fassinaite (Pb2(CO3)(S2O3)) by r²SCAN shifted to the HSE06 gap -> direct optical absorption onset E_onset at 1 μm⁻¹ 4.42 eV, calculated excess of the optical onset over the energy gap 0.62 eV, direct optical absorption onset E_onset at 10 μm⁻¹ 4.64 eV, direct-transition absorption coefficient α(589 nm) 0.00 per μm, ideal solar cell efficiency for a 0.5 μm thick absorber with direct absorption only 0.0 %
Sr3(BO3)P (P63/mmc, No. 194) by r²SCAN shifted to the HSE06 gap -> direct optical absorption onset E_onset at 1 μm⁻¹ 3.37 eV, calculated excess of the optical onset over the energy gap 0.45 eV, direct optical absorption onset E_onset at 10 μm⁻¹ 3.48 eV, direct-transition absorption coefficient α(589 nm) 0.00 per μm, ideal solar cell efficiency for a 0.5 μm thick absorber with direct absorption only 1.8 %
K3Mg2SnCl9 (P-3m1, No. 164) by r²SCAN+rVV10 shifted to the HSE06 gap -> direct optical absorption onset E_onset at 1 μm⁻¹ 4.51 eV, calculated excess of the optical onset over the energy gap 0.32 eV, direct optical absorption onset E_onset at 10 μm⁻¹ 4.52 eV, direct-transition absorption coefficient α(589 nm) 0.00 per μm, ideal solar cell efficiency for a 0.5 μm thick absorber with direct absorption only 0.0 %
Zn3P2S8 (P-4n2, No. 118) by r²SCAN shifted to the HSE06 gap -> direct optical absorption onset E_onset at 1 μm⁻¹ 3.90 eV, calculated excess of the optical onset over the energy gap 0.44 eV, direct optical absorption onset E_onset at 10 μm⁻¹ 4.58 eV, direct-transition absorption coefficient α(589 nm) 0.00 per μm, ideal solar cell efficiency for a 0.5 μm thick absorber with direct absorption only 0.1 %
RbNpVBr6 (P-31c, No. 163) by r²SCAN+U+rVV10 shifted to the HSE06 gap -> direct optical absorption onset E_onset at 1 μm⁻¹ 4.37 eV, calculated excess of the optical onset over the energy gap 0.63 eV, direct optical absorption onset E_onset at 10 μm⁻¹ 4.98 eV, direct-transition absorption coefficient α(589 nm) 0.00 per μm, ideal solar cell efficiency for a 0.5 μm thick absorber with direct absorption only 0.1 %
Cd2ZrF8 (I-42m) by r²SCAN shifted to the HSE06 gap -> direct optical absorption onset E_onset at 1 μm⁻¹ 7.43 eV, calculated excess of the optical onset over the energy gap 0.57 eV, direct optical absorption onset E_onset at 10 μm⁻¹ 7.96 eV, direct-transition absorption coefficient α(589 nm) 0.00 per μm, ideal solar cell efficiency for a 0.5 μm thick absorber with direct absorption only 0.0 %
LiTiF5 (Immm, No. 71) by r²SCAN shifted to the HSE06 gap -> direct optical absorption onset E_onset at 1 μm⁻¹ 6.57 eV, calculated excess of the optical onset over the energy gap 0.46 eV, direct optical absorption onset E_onset at 10 μm⁻¹ 6.89 eV, direct-transition absorption coefficient α(589 nm) 0.00 per μm, ideal solar cell efficiency for a 0.5 μm thick absorber with direct absorption only 0.0 %
C10H11ClO3 (Cc, No. 9) by r²SCAN+rVV10 shifted to the HSE06 gap -> direct optical absorption onset E_onset at 1 μm⁻¹ 5.09 eV, calculated excess of the optical onset over the energy gap 0.03 eV, direct optical absorption onset E_onset at 10 μm⁻¹ 5.09 eV, direct-transition absorption coefficient α(589 nm) 0.00 per μm, ideal solar cell efficiency for a 0.5 μm thick absorber with direct absorption only 0.0 %
Hf(SeO4)2 (P-3m1, No. 164) by r²SCAN+rVV10 shifted to the HSE06 gap -> direct optical absorption onset E_onset at 1 μm⁻¹ 6.32 eV, calculated excess of the optical onset over the energy gap 0.42 eV, direct optical absorption onset E_onset at 10 μm⁻¹ 6.86 eV, direct-transition absorption coefficient α(589 nm) 0.00 per μm, ideal solar cell efficiency for a 0.5 μm thick absorber with direct absorption only 0.0 %
KSrCrF6 (P-31c, No. 163) by r²SCAN+U shifted to the HSE06 gap -> direct optical absorption onset E_onset at 1 μm⁻¹ 6.12 eV, calculated excess of the optical onset over the energy gap 0.09 eV, direct optical absorption onset E_onset at 10 μm⁻¹ 8.74 eV, direct-transition absorption coefficient α(589 nm) 0.00 per μm, ideal solar cell efficiency for a 0.5 μm thick absorber with direct absorption only 0.0 %
Rb3LuCl6 (R-3, No. 148) by r²SCAN+rVV10 shifted to the HSE06 gap -> direct optical absorption onset E_onset at 1 μm⁻¹ 6.63 eV, calculated excess of the optical onset over the energy gap 0.11 eV, direct optical absorption onset E_onset at 10 μm⁻¹ 7.20 eV, direct-transition absorption coefficient α(589 nm) 0.00 per μm, ideal solar cell efficiency for a 0.5 μm thick absorber with direct absorption only 0.0 %
Hf(HPO3)2 (P-3m1, No. 164) by r²SCAN+rVV10 shifted to the HSE06 gap -> direct optical absorption onset E_onset at 1 μm⁻¹ 7.32 eV, calculated excess of the optical onset over the energy gap 0.62 eV, direct optical absorption onset E_onset at 10 μm⁻¹ 7.59 eV, direct-transition absorption coefficient α(589 nm) 0.00 per μm, ideal solar cell efficiency for a 0.5 μm thick absorber with direct absorption only 0.0 %
KPdInCl6 (P312) by r²SCAN+rVV10 shifted to the HSE06 gap -> direct optical absorption onset E_onset at 1 μm⁻¹ 2.79 eV, calculated excess of the optical onset over the energy gap 0.05 eV, direct optical absorption onset E_onset at 10 μm⁻¹ 4.31 eV, direct-transition absorption coefficient α(589 nm) 0.00 per μm, ideal solar cell efficiency for a 0.5 μm thick absorber with direct absorption only 3.2 %
C5H9N3 (P21/c, No. 14) by r²SCAN+rVV10 shifted to the HSE06 gap -> direct optical absorption onset E_onset at 1 μm⁻¹ 6.07 eV, calculated excess of the optical onset over the energy gap 0.02 eV, direct optical absorption onset E_onset at 10 μm⁻¹ 6.22 eV, direct-transition absorption coefficient α(589 nm) 0.00 per μm, ideal solar cell efficiency for a 0.5 μm thick absorber with direct absorption only 0.0 %
C5H11NO5S (P-1, No. 2) by r²SCAN+rVV10 shifted to the HSE06 gap -> direct optical absorption onset E_onset at 1 μm⁻¹ 7.25 eV, calculated excess of the optical onset over the energy gap 0.31 eV, direct optical absorption onset E_onset at 10 μm⁻¹ 8.79 eV, direct-transition absorption coefficient α(589 nm) 0.00 per μm, ideal solar cell efficiency for a 0.5 μm thick absorber with direct absorption only 0.0 %
Rb2Ag2SnCl6 (C2/m) by r²SCAN+rVV10 shifted to the HSE06 gap -> direct optical absorption onset E_onset at 1 μm⁻¹ 3.16 eV, calculated excess of the optical onset over the energy gap 0.03 eV, direct optical absorption onset E_onset at 10 μm⁻¹ 3.55 eV, direct-transition absorption coefficient α(589 nm) 0.00 per μm, ideal solar cell efficiency for a 0.5 μm thick absorber with direct absorption only 2.9 %
PuP2O6F2 (C2/m, No. 12) by r²SCAN+rVV10 shifted to the HSE06 gap -> direct optical absorption onset E_onset at 1 μm⁻¹ 3.46 eV, calculated excess of the optical onset over the energy gap 0.47 eV, direct optical absorption onset E_onset at 10 μm⁻¹ 4.71 eV, direct-transition absorption coefficient α(589 nm) 0.00 per μm, ideal solar cell efficiency for a 0.5 μm thick absorber with direct absorption only 1.2 %
Y3Si6N11 (P4bm) by r²SCAN shifted to the HSE06 gap -> direct optical absorption onset E_onset at 1 μm⁻¹ 4.74 eV, calculated excess of the optical onset over the energy gap 0.43 eV, direct optical absorption onset E_onset at 10 μm⁻¹ 4.91 eV, direct-transition absorption coefficient α(589 nm) 0.00 per μm, ideal solar cell efficiency for a 0.5 μm thick absorber with direct absorption only 0.0 %
Rb2Pu(BO3)2 (R-3m, No. 166) by r²SCAN shifted to the HSE06 gap -> direct optical absorption onset E_onset at 1 μm⁻¹ 3.32 eV, calculated excess of the optical onset over the energy gap 0.52 eV, direct optical absorption onset E_onset at 10 μm⁻¹ 5.00 eV, direct-transition absorption coefficient α(589 nm) 0.00 per μm, ideal solar cell efficiency for a 0.5 μm thick absorber with direct absorption only 1.9 %
KAuCO3 (Ibca, No. 73) by r²SCAN shifted to the HSE06 gap -> direct optical absorption onset E_onset at 1 μm⁻¹ 3.82 eV, calculated excess of the optical onset over the energy gap 0.62 eV, direct optical absorption onset E_onset at 10 μm⁻¹ 3.88 eV, direct-transition absorption coefficient α(589 nm) 0.00 per μm, ideal solar cell efficiency for a 0.5 μm thick absorber with direct absorption only 0.2 %
CH3Cl (Cmc21, No. 36) by r²SCAN+rVV10 shifted to the HSE06 gap -> direct optical absorption onset E_onset at 1 μm⁻¹ 7.28 eV, calculated excess of the optical onset over the energy gap 0.13 eV, direct optical absorption onset E_onset at 10 μm⁻¹ 7.72 eV, direct-transition absorption coefficient α(589 nm) 0.00 per μm, ideal solar cell efficiency for a 0.5 μm thick absorber with direct absorption only 0.0 %
C6H18N4O7S2 (P-1, No. 2) by r²SCAN+rVV10 shifted to the HSE06 gap -> direct optical absorption onset E_onset at 1 μm⁻¹ 5.63 eV, calculated excess of the optical onset over the energy gap 0.19 eV, direct optical absorption onset E_onset at 10 μm⁻¹ 6.99 eV, direct-transition absorption coefficient α(589 nm) 0.00 per μm, ideal solar cell efficiency for a 0.5 μm thick absorber with direct absorption only 0.0 %
Li2SrPaCl8 (Cmmm, No. 65) by r²SCAN+rVV10 shifted to the HSE06 gap -> direct optical absorption onset E_onset at 1 μm⁻¹ 4.53 eV, calculated excess of the optical onset over the energy gap 1.26 eV, direct optical absorption onset E_onset at 10 μm⁻¹ 6.45 eV, direct-transition absorption coefficient α(589 nm) 0.00 per μm, ideal solar cell efficiency for a 0.5 μm thick absorber with direct absorption only 0.1 %
CeSCl (P21/c, No. 14) by r²SCAN+rVV10 shifted to the HSE06 gap -> direct optical absorption onset E_onset at 1 μm⁻¹ 3.42 eV, calculated excess of the optical onset over the energy gap 0.01 eV, direct optical absorption onset E_onset at 10 μm⁻¹ 3.50 eV, direct-transition absorption coefficient α(589 nm) 0.00 per μm, ideal solar cell efficiency for a 0.5 μm thick absorber with direct absorption only 1.5 %
RbYCl4 (C2/c, No. 15) by r²SCAN+rVV10 shifted to the HSE06 gap -> direct optical absorption onset E_onset at 1 μm⁻¹ 6.16 eV, calculated excess of the optical onset over the energy gap 0.23 eV, direct optical absorption onset E_onset at 10 μm⁻¹ 6.53 eV, direct-transition absorption coefficient α(589 nm) 0.00 per μm, ideal solar cell efficiency for a 0.5 μm thick absorber with direct absorption only 0.0 %
C5H5ClN2 (P21/c, No. 14) by r²SCAN+rVV10 shifted to the HSE06 gap -> direct optical absorption onset E_onset at 1 μm⁻¹ 3.95 eV, calculated excess of the optical onset over the energy gap 0.12 eV, direct optical absorption onset E_onset at 10 μm⁻¹ 4.01 eV, direct-transition absorption coefficient α(589 nm) 0.00 per μm, ideal solar cell efficiency for a 0.5 μm thick absorber with direct absorption only 0.1 %
Tl2SrMgCl6 (R-3, No. 148) by r²SCAN shifted to the HSE06 gap+SOC -> direct optical absorption onset E_onset at 1 μm⁻¹ 4.93 eV, calculated excess of the optical onset over the energy gap 0.01 eV, direct optical absorption onset E_onset at 10 μm⁻¹ 5.03 eV, direct-transition absorption coefficient α(589 nm) 0.00 per μm, ideal solar cell efficiency for a 0.5 μm thick absorber with direct absorption only 0.0 %
Ag(C6H6N4)(PF6) (P-1) by r²SCAN+rVV10 shifted to the HSE06 gap -> direct optical absorption onset E_onset at 1 μm⁻¹ 4.79 eV, calculated excess of the optical onset over the energy gap 0.19 eV, direct optical absorption onset E_onset at 10 μm⁻¹ 5.15 eV, direct-transition absorption coefficient α(589 nm) 0.00 per μm, ideal solar cell efficiency for a 0.5 μm thick absorber with direct absorption only 0.0 %
AcIClF (R3m, No. 160) by r²SCAN+rVV10 shifted to the HSE06 gap -> direct optical absorption onset E_onset at 1 μm⁻¹ 4.71 eV, calculated excess of the optical onset over the energy gap 0.04 eV, direct optical absorption onset E_onset at 10 μm⁻¹ 5.67 eV, direct-transition absorption coefficient α(589 nm) 0.00 per μm, ideal solar cell efficiency for a 0.5 μm thick absorber with direct absorption only 0.0 %
C12H18Cl2N2O2 (P-1, No. 2) by r²SCAN+rVV10 shifted to the HSE06 gap -> direct optical absorption onset E_onset at 1 μm⁻¹ 4.12 eV, calculated excess of the optical onset over the energy gap 0.14 eV, direct-transition absorption coefficient α(589 nm) 0.00 per μm, ideal solar cell efficiency for a 0.5 μm thick absorber with direct absorption only 0.0 %
GdInTeO6 (P312, No. 149) by r²SCAN shifted to the HSE06 gap -> direct optical absorption onset E_onset at 1 μm⁻¹ 4.89 eV, calculated excess of the optical onset over the energy gap 0.34 eV, direct optical absorption onset E_onset at 10 μm⁻¹ 5.65 eV, direct-transition absorption coefficient α(589 nm) 0.00 per μm, ideal solar cell efficiency for a 0.5 μm thick absorber with direct absorption only 0.0 %
Li3Ca2TaO6 (C2/m) by r²SCAN shifted to the HSE06 gap -> direct optical absorption onset E_onset at 1 μm⁻¹ 6.26 eV, calculated excess of the optical onset over the energy gap 0.19 eV, direct optical absorption onset E_onset at 10 μm⁻¹ 6.45 eV, direct-transition absorption coefficient α(589 nm) 0.00 per μm, ideal solar cell efficiency for a 0.5 μm thick absorber with direct absorption only 0.0 %